Computed values

1. KYHfTiO6 (space group F-43m, cubic): QSGW calculated energy band gap 4.88 eV
2. CaPt4Ga2 (space group P42/mnm), (221) surface: DFT (r2SCAN) E_surf 1.37 J/m^2